Compound  Symmetry  Case  Theory  Surface energy [J/m²]
Al2IrO6  P42/mnm  (110) surface  DFT-r2SCAN  1.00
(103)-oriented VFe4Co surface  P4/mmm  -  DFT-r2SCAN  2.61
(110)-oriented Ag3Cu2 surface  I4/mmm  5.9 Å thin film  r2SCAN+D4  1.42
Ti3MoAl2  P-3m1  (01-11) surface  DFT-r2SCAN  2.46